{"compound": "Eu4Cd2TlPb", "space_group": "P4/mmm", "system": "151Eu Mössbauer spectrum", "method": "DFT (r2SCAN)", "europium isomer shift referenced to EuF₃ [mm/s]": -8.6, "quadrupolar coupling constant at the Eu nucleus [mm/s]": 1.91, "Vzz at the Eu nucleus [×10²¹ V/m²]": 1.52, "quadrupole asymmetry parameter for europium": 0.41}